Simulation summary

r2SCAN+D3(BJ) gives ordered TiIrSi0.75Ge0.25 (Pm) (remark: doubtful: it includes the strain energy of another functional's geometry) an excess enthalpy over a mechanical mixture of Pnma TiIrSi and Pnma TiIrGe of -1.322 meV atom⁻¹.